Simulation summary

r²SCAN, from the optical spectrum gives Nd2BiO2 [I4/mmm] a plasma frequency ωp of the free electrons of 4.38 eV.

r²SCAN+rVV10, from the optical spectrum predicts that K3Cu5Se5 [Cmcm] has a plasma frequency ωp of the free electrons of 3.02 eV.

r²SCAN+rVV10, from the optical spectrum predicts that MgHf3S6 [C2/m, no. 12] (wavelength: 633, thickness: 10) has a plasma frequency ωp of the free electrons of 3.91 eV.